DFT results

According to r2SCAN, the AuGa3Mg3(20-1) surface (space group C2/m) has a surface energy per unit area of 0.85 J/m^2.
At the SevenNet-l3i5 (machine-learned potential) level, Ba4GeSi (space group R-3m) shows a volume per atom of 44.2 Å3/atom.
According to r2SCAN, SrTaO2N (strontium tantalum oxynitride) (space group Cc) has a C11 of 331 GPa, a C12 of 91.1 GPa, a C13 of 89.8 GPa, a C22 of 317 GPa, a C23 of 71.9 GPa and a C33 of 275 GPa.
At the r2SCAN+rVV10 level, BiGa2Sr (space group P21/m) shows a heat of formation of -0.49 eV/atom.
At the r2SCAN level, TaW4 (space group P-1) shows an electronic DOS in a window of about ±0.4 eV centered on the Fermi energy of 0.369 states/eV per atom and a maximum zone-centre vibrational frequency of the computational cell of 227.8 cm^-1.
According to r2SCAN+D3(BJ), NbPt2Se6TaTe2 (space group P3m1) (1/1 SL) has an electronic DOS in a window of about ±0.4 eV centered on the Fermi energy of 0.335 states/eV per atom.
At the r2SCAN level, CrFeMo (space group Cmmm) (remark: doubtful) shows a magnetization M of 0.62 μB per atom.
According to r2SCAN+rVV10, Br3FRu (space group P2/c) has a mean Bader charge on ruthenium atoms of 1.23 e, a mean Bader charge on bromine atoms of -0.20 e and a mean Bader charge on fluorine atoms of -0.65 e.
At the r2SCAN level, BaAl2Ga2O7 (space group P63/m) (at 1.5 GPa) shows a hole effective mass (harmonic mean over directions) of 2.250 mₑ.
At the r2SCAN+rVV10 shifted to the HSE06 gap level, Br8Pb3Rb2 (space group C2/m) shows a direct absorption onset at α = 1 μm⁻¹ of 4.19 eV, a calculated absorption threshold measured from the band-gap energy of 0.32 eV, a direct absorption onset at α = 10 μm⁻¹ of 4.65 eV, a linear absorption coefficient (direct transitions, 589 nm) of 0.00 per μm and an ideal PCE at 0.5 μm absorber thickness (direct transitions only) of 0.0 %.
According to r2SCAN, CdMgTe2 (space group Pmn21) has a slope of E_g(T) at 300 K from lattice expansion alone of -0.09 meV/K, a lattice expansion contribution to the zero-point renormalization of the band gap of -16 meV and a band gap shift at 300 K due to zero-point and thermal lattice expansion of -33 meV.
According to r2SCAN with HSE06 band edges, a Sc-on-Co antisite in CoO6ScSm2 (space group P21/c) (defect formation energy minimized over growth conditions) has a ΔE_f(q = 0) with the Fermi energy at the VBM of 0.42 eV.
At the r2SCAN level, ScZrCuGa (space group F-43m) shows an interband ε_2 at 3 eV of 11 and an interband ε_2 at 5 eV of 9.9.
At the r2SCAN shifted to the HSE06 gap level, O8PuSc2Tl (space group Cmmm) shows a static index of refraction (electronic only) of 2.33, an electronic contribution to the dielectric constant of 5.43, an optical constant n at 589 nm of 2.49, an optical birefringence (λ → ∞) of 0.155, a birefringence at a wavelength of 589 nm of 0.197 and a direct absorption onset at α = 1 μm⁻¹ of 2.84 eV.
At the r2SCAN shifted to the HSE06 gap level, F6ReTl2 (space group P-3m1) shows a real part of the refractive index at 589 nm with the electric field perpendicular to c of 1.80 and an index of refraction for c-polarized light (589 nm) of 1.77.
According to r2SCAN, the (102) surface of SrPd2In (space group Pnma) has a surface energy per unit area of 0.90 J/m^2.
At the r2SCAN+rVV10 level, GaHSe (space group Cm) shows a CBM effective mass of 0.55 mₑ.
According to r2SCAN, CoPd6Cu (space group P4/mmm) has a free-carrier plasma frequency of 5.93 eV, an rms electron group velocity at E_F of 4.17 ×10⁵ m/s, a ρ_0 × λ of 7.67 ×10⁻¹⁶ Ω m², a ħω_p,min of 5.56 eV, a maximum plasma frequency of 6.11 eV and a ρ_0λ along the best axis of 7.13 ×10⁻¹⁶ Ω m².
According to r2SCAN, F6InPd (space group P-1) has a ΔE_hull of 50 meV per atom, a cohesive energy E_c of 3.56 eV/atom and a ρ_calc of 5.13 g/cc.
At the r2SCAN+U level, Ce2ILaO4 (space group P4/mmm) shows an electron DOS effective mass of 1.1 mₑ, a N_c at 300 K of 3e+19 per cm³, a gap to the next-higher conduction band in the same spin channel of 0.50 eV, an energy offset to the CBM of the other spin channel of 0.03 eV, a hole effective mass of 6.3 mₑ and a hole DOS effective mass of 3.5 mₑ.
According to r2SCAN+rVV10, C10H17NO3S (space group P-1) has a ΔE_hull of 110 meV per atom, a cohesive energy E_c of 4.49 eV/atom and a ρ_calc of 1.44 g/cc.
According to r2SCAN, Fe2Zn5 (space group P4/mbm) has a Fe 3d orbital occupancy per atom of 7.0, an occupied Fe 3d band center relative to the Fermi level of -2.40 eV, a Zn 3d orbital occupancy per atom of 10 and an occupied Zn 3d band center relative to the Fermi level of -7.49 eV.
According to r2SCAN, a neutral Co vacancy defect (site 2 of 2) in Co8MoNbW2 (space group P-4m2) (periodic cell with 24 atoms) has an electronic DOS in a window of about ±0.4 eV centered on the Fermi energy of 1.052 states/eV per atom, a spin polarisation near the Fermi level of -23.98 %, a cell spin magnetic moment of 29.22 Bohr magnetons and a highest spin magnetic moment among all atomic sites of 1.893 Bohr magnetons.
At the PET-MAD-S 1.6 (machine-learned potential) level, GeMg4Pd2Sn (space group P-6m2) shows a bulk elastic modulus of 74 GPa.
At the HSE06 level, BaLaPd2P2 (space group P-3m1) (-2.4% biaxial strain in the (0001) plane) shows an electronic DOS in a window of about ±0.2 eV centered on the Fermi energy of 0.177 states/eV per atom.
According to r2SCAN, ZrTi6Bi6 (space group P6/mmm) has a C11 of 179 GPa, a C12 of 58.7 GPa, a C13 of 45.5 GPa, a C33 of 180 GPa and a C44 of 44.4 GPa.
At the r2SCAN level, AlCu2Y5 (space group I4/mcm) shows a V_zz at the Cu nucleus of -3.40 ×10²¹ V/m², an EFG asymmetry parameter η at the Cu site of 0.52, a Cu NQCC (absolute value) of 18.1 MHz, a Cu NQR frequency ν_NQR (highest line) of 9.44 MHz, a V_zz at the Al nucleus of -0.67 ×10²¹ V/m² and an EFG asymmetry parameter η at the Al site of 0.00.
According to r2SCAN, IrO3Sr (space group Cmcm) has a V_zz at the Sr nucleus of 4.51 ×10²¹ V/m², an EFG asymmetry parameter η at the Sr site of 0.55, a Sr NQCC (absolute value) of 33.3 MHz and a Sr NQR frequency ν_NQR (highest line) of 5.40 MHz.
According to r2SCAN, BaMg2AgAu4 (space group R-3m) has a Ba 5p orbital occupancy per atom of 6.0, an occupied Ba 5p band center relative to the Fermi level of -13.72 eV, an Ag 4d orbital occupancy per atom of 9.9, an occupied Ag 4d band center relative to the Fermi level of -4.88 eV, an Au 5d orbital occupancy per atom of 9.8 and an occupied Au 5d band center relative to the Fermi level of -4.60 eV.
According to HSE06, Au2KNaTe2 (space group Amm2) (remark: without LO-TO splitting) has a highest phonon wavenumber at q = 0 (without LO–TO splitting) of 192 cm^-1.
At the r2SCAN with HSE06 band edges level, O substituting for Te in BeTe (beryllium telluride) (space group F-43m) (defect formation energy minimized over growth conditions) shows a ΔE_f(q = 0) with the Fermi energy at the VBM of 3.92 eV, a ΔE_f(q = -1) with the Fermi energy at the VBM of 5.65 eV and a ΔE_f(q = -2) with the Fermi energy at the VBM of 6.83 eV.
According to r2SCAN, Bi2InMg9 (space group P4/mmm) has a bulk elastic modulus of 44 GPa.